Simulation summary

Li3MnCl6 in P21/c by r2SCAN+U → Vzz at the Mn nucleus -1.59 ×10²¹ V/m², Mn quadrupolar asymmetry parameter ηQ 0.05, Mn quadrupolar coupling constant CQ (absolute value) 12.7 MHz, highest nuclear quadrupole resonance frequency of manganese 3.81 MHz
Sc4CBiSb in Cmcm by DFT-r2SCAN → Vzz at the C nucleus 0.37 ×10²¹ V/m², C quadrupolar asymmetry parameter ηQ 0.01, Vzz at the Bi nucleus -10.4 ×10²¹ V/m², Bi quadrupolar asymmetry parameter ηQ 0.09, Bi quadrupolar coupling constant CQ (absolute value) 106 MHz, highest nuclear quadrupole resonance frequency of bismuth 17.7 MHz
CdF₈Na₂Ti in No. 65 by DFT-r2SCAN → Vzz at the Ti nucleus 2.22 ×10²¹ V/m², Ti quadrupolar asymmetry parameter ηQ 0.74, Ti quadrupolar coupling constant CQ (absolute value) 13.3 MHz, highest nuclear quadrupole resonance frequency of titanium 2.68 MHz
Sc₂SeSi in No. 166 by DFT-r2SCAN → Vzz at the Se nucleus -0.37 ×10²¹ V/m², Se quadrupolar asymmetry parameter ηQ 0.00
CuPaRbS₃ in No. 63 by r2SCAN+rVV10 → Vzz at the Rb nucleus -1.92 ×10²¹ V/m², Rb quadrupolar asymmetry parameter ηQ 0.92, Rb quadrupolar coupling constant CQ (absolute value) 6.21 MHz, highest nuclear quadrupole resonance frequency of rubidium 3.52 MHz, Vzz at the Cu nucleus -0.71 ×10²¹ V/m², Cu quadrupolar asymmetry parameter ηQ 0.70
Ge₂La₄Mg in No. 9 by DFT-r2SCAN → Vzz at the Mg nucleus 1.25 ×10²¹ V/m², Mg quadrupolar asymmetry parameter ηQ 0.80, Mg quadrupolar coupling constant CQ (absolute value) 6.02 MHz, highest nuclear quadrupole resonance frequency of magnesium 1.64 MHz
Cr₂Cs₃O₈Rb in No. 164 by DFT-r2SCAN → Vzz at the Rb nucleus -4.39 ×10²¹ V/m², Rb quadrupolar asymmetry parameter ηQ 0.00, Rb quadrupolar coupling constant CQ (absolute value) 14.2 MHz, highest nuclear quadrupole resonance frequency of rubidium 7.08 MHz, Vzz at the Cr nucleus -1.02 ×10²¹ V/m², Cr quadrupolar asymmetry parameter ηQ 0.00
C₁₀H₈CaCuO₁₁ in No. 15 by r2SCAN+rVV10 → Vzz at the Ca nucleus -2.30 ×10²¹ V/m², Ca quadrupolar asymmetry parameter ηQ 0.33, Ca quadrupolar coupling constant CQ (absolute value) 2.27 MHz, highest nuclear quadrupole resonance frequency of calcium 0.480 MHz, Vzz at the Cu nucleus -15.5 ×10²¹ V/m², Cu quadrupolar asymmetry parameter ηQ 0.37
Sc3In in Pm-3m by DFT-r2SCAN → Vzz at the Sc nucleus -1.55 ×10²¹ V/m², Sc quadrupolar asymmetry parameter ηQ 0.00, Sc quadrupolar coupling constant CQ (absolute value) 8.26 MHz, highest nuclear quadrupole resonance frequency of scandium 1.77 MHz, Vzz at the In nucleus 0.00 ×10²¹ V/m²
CaIn₅PdPt in No. 44 by DFT-r2SCAN → Vzz at the Ca nucleus 3.05 ×10²¹ V/m², Ca quadrupolar asymmetry parameter ηQ 0.25, Ca quadrupolar coupling constant CQ (absolute value) 3.01 MHz, highest nuclear quadrupole resonance frequency of calcium 0.641 MHz, Vzz at the Pd nucleus 2.23 ×10²¹ V/m²
Tl5Nb2S4Cl9 in Immm by r2SCAN+rVV10 → Vzz at the Nb nucleus 9.48 ×10²¹ V/m², Nb quadrupolar asymmetry parameter ηQ 0.31, Nb quadrupolar coupling constant CQ (absolute value) 73.3 MHz, highest nuclear quadrupole resonance frequency of niobium 12.1 MHz, Vzz at the S nucleus 18.8 ×10²¹ V/m², S quadrupolar asymmetry parameter ηQ 0.20
BaS₆Sc₄ in No. 63 by DFT-r2SCAN → Vzz at the Ba nucleus -6.70 ×10²¹ V/m², Ba quadrupolar asymmetry parameter ηQ 0.86, Ba quadrupolar coupling constant CQ (absolute value) 38.3 MHz, highest nuclear quadrupole resonance frequency of barium 21.3 MHz
AsSbTiZr in No. 164 by DFT-r2SCAN → Vzz at the Zr nucleus -1.89 ×10²¹ V/m², Zr quadrupolar asymmetry parameter ηQ 0.00, Zr quadrupolar coupling constant CQ (absolute value) 8.06 MHz, highest nuclear quadrupole resonance frequency of zirconium 2.42 MHz, Vzz at the Ti nucleus -1.26 ×10²¹ V/m², Ti quadrupolar asymmetry parameter ηQ 0.00
AuNiPdSc in No. 119 by DFT-r2SCAN → Vzz at the Sc nucleus -0.62 ×10²¹ V/m², Sc quadrupolar asymmetry parameter ηQ 0.00, Sc quadrupolar coupling constant CQ (absolute value) 3.29 MHz, highest nuclear quadrupole resonance frequency of scandium 0.705 MHz, Vzz at the Ni nucleus 4.24 ×10²¹ V/m², Ni quadrupolar asymmetry parameter ηQ 0.00
CsKHgF6 in P3m1 by DFT-r2SCAN → Vzz at the Cs nucleus 0.50 ×10²¹ V/m², Cs quadrupolar asymmetry parameter ηQ 0.05, Cs quadrupolar coupling constant CQ (absolute value) 0.041 MHz, highest nuclear quadrupole resonance frequency of cesium 0.009 MHz, Vzz at the K nucleus -0.53 ×10²¹ V/m², K quadrupolar asymmetry parameter ηQ 0.02
Cm₂PoO₂ in No. 139 by DFT-r2SCAN → Vzz at the Po nucleus -1.73 ×10²¹ V/m², Po quadrupolar asymmetry parameter ηQ 0.00, Vzz at the O nucleus 0.21 ×10²¹ V/m², O quadrupolar asymmetry parameter ηQ 0.00, O quadrupolar coupling constant CQ (absolute value) 0.132 MHz, highest nuclear quadrupole resonance frequency of oxygen 0.040 MHz
CCuMnY₂ in No. 123 by DFT-r2SCAN → Vzz at the Y nucleus -19.0 ×10²¹ V/m², Y quadrupolar asymmetry parameter ηQ 0.19, Vzz at the Mn nucleus -20.0 ×10²¹ V/m², Mn quadrupolar asymmetry parameter ηQ 0.00, Mn quadrupolar coupling constant CQ (absolute value) 159 MHz, highest nuclear quadrupole resonance frequency of manganese 47.8 MHz
Ag₂KS₄Sb in No. 121 by r2SCAN+rVV10 → Vzz at the K nucleus 0.38 ×10²¹ V/m², K quadrupolar asymmetry parameter ηQ 0.00, K quadrupolar coupling constant CQ (absolute value) 0.549 MHz, highest nuclear quadrupole resonance frequency of potassium 0.275 MHz, Vzz at the Ag nucleus 10.3 ×10²¹ V/m², Ag quadrupolar asymmetry parameter ηQ 0.00
H₄I₂KN in No. 141 by DFT-r2SCAN → Vzz at the K nucleus 0.079 ×10²¹ V/m², K quadrupolar asymmetry parameter ηQ 0.00, K quadrupolar coupling constant CQ (absolute value) 0.115 MHz, highest nuclear quadrupole resonance frequency of potassium 0.058 MHz, Vzz at the N nucleus -0.185 ×10²¹ V/m², N quadrupolar asymmetry parameter ηQ 0.00
In₂Pd₈Se in No. 123 by DFT-r2SCAN → Vzz at the In nucleus -0.81 ×10²¹ V/m², In quadrupolar asymmetry parameter ηQ 0.00, In quadrupolar coupling constant CQ (absolute value) 15.1 MHz, highest nuclear quadrupole resonance frequency of indium 2.51 MHz, Vzz at the Se nucleus 0.76 ×10²¹ V/m², Se quadrupolar asymmetry parameter ηQ 0.00
KSe₃Si in No. 2 by r2SCAN+rVV10 → Vzz at the K nucleus 0.91 ×10²¹ V/m², K quadrupolar asymmetry parameter ηQ 0.32, K quadrupolar coupling constant CQ (absolute value) 1.32 MHz, highest nuclear quadrupole resonance frequency of potassium 0.673 MHz, Vzz at the Si nucleus -3.06 ×10²¹ V/m², Si quadrupolar asymmetry parameter ηQ 0.36
Br₅SnY in No. 11 by r2SCAN+rVV10 → Vzz at the Y nucleus -3.73 ×10²¹ V/m², Y quadrupolar asymmetry parameter ηQ 0.10, Vzz at the Sn nucleus -2.89 ×10²¹ V/m², Sn quadrupolar asymmetry parameter ηQ 0.67
Sr11CaSb9 in Iba2 by r2SCAN+rVV10 → Vzz at the Ca nucleus -1.98 ×10²¹ V/m², Ca quadrupolar asymmetry parameter ηQ 0.14, Ca quadrupolar coupling constant CQ (absolute value) 1.96 MHz, highest nuclear quadrupole resonance frequency of calcium 0.419 MHz
LiYCl4 in I41/a by DFT-r2SCAN → Vzz at the Cl nucleus -6.55 ×10²¹ V/m², Cl quadrupolar asymmetry parameter ηQ 0.58, Cl quadrupolar coupling constant CQ (absolute value) 12.9 MHz, highest nuclear quadrupole resonance frequency of chlorine 6.82 MHz
Bi₂Ca₃Rh in No. 62 by r2SCAN+rVV10 → Vzz at the Rh nucleus 9.20 ×10²¹ V/m², Rh quadrupolar asymmetry parameter ηQ 0.57
BCNb₂ in No. 63 by DFT-r2SCAN → Vzz at the B nucleus -0.40 ×10²¹ V/m², B quadrupolar asymmetry parameter ηQ 0.70, B quadrupolar coupling constant CQ (absolute value) 0.394 MHz, highest nuclear quadrupole resonance frequency of boron 0.212 MHz, Vzz at the C nucleus -0.92 ×10²¹ V/m², C quadrupolar asymmetry parameter ηQ 0.05
GaNOZn in No. 26 by DFT-r2SCAN → Vzz at the Zn nucleus -7.72 ×10²¹ V/m², Zn quadrupolar asymmetry parameter ηQ 0.94, Zn quadrupolar coupling constant CQ (absolute value) 22.8 MHz, highest nuclear quadrupole resonance frequency of zinc 6.08 MHz, Vzz at the Ga nucleus -11.1 ×10²¹ V/m², Ga quadrupolar asymmetry parameter ηQ 0.28
AuCd₂GaTe₄ in No. 121 by r2SCAN+rVV10 → Vzz at the Cd nucleus -1.53 ×10²¹ V/m², Cd quadrupolar asymmetry parameter ηQ 0.00, Vzz at the Ga nucleus 0.134 ×10²¹ V/m², Ga quadrupolar asymmetry parameter ηQ 0.00, Ga quadrupolar coupling constant CQ (absolute value) 0.554 MHz, highest nuclear quadrupole resonance frequency of gallium 0.277 MHz
Bi₂Ca₃O₇ in No. 36 by DFT-r2SCAN → Vzz at the Bi nucleus -11.9 ×10²¹ V/m², Bi quadrupolar asymmetry parameter ηQ 0.32, Bi quadrupolar coupling constant CQ (absolute value) 122 MHz, highest nuclear quadrupole resonance frequency of bismuth 20.1 MHz
Ni₃Pd₂Ta in No. 65 by DFT-r2SCAN → Vzz at the Ta nucleus -3.10 ×10²¹ V/m², Ta quadrupolar asymmetry parameter ηQ 0.09, Ta quadrupolar coupling constant CQ (absolute value) 237 MHz, highest nuclear quadrupole resonance frequency of tantalum 50.8 MHz, Vzz at the Pd nucleus -5.07 ×10²¹ V/m², Pd quadrupolar asymmetry parameter ηQ 0.06
Cu₂P₂Sr in No. 129 by DFT-r2SCAN → Vzz at the Sr nucleus 1.35 ×10²¹ V/m², Sr quadrupolar asymmetry parameter ηQ 0.00, Sr quadrupolar coupling constant CQ (absolute value) 9.98 MHz, highest nuclear quadrupole resonance frequency of strontium 1.66 MHz
CmAuAl₄Ge₂ in No. 166 by DFT-r2SCAN → Vzz at the Ge nucleus -3.19 ×10²¹ V/m², Ge quadrupolar asymmetry parameter ηQ 0.00, Ge quadrupolar coupling constant CQ (absolute value) 15.1 MHz, highest nuclear quadrupole resonance frequency of germanium 2.52 MHz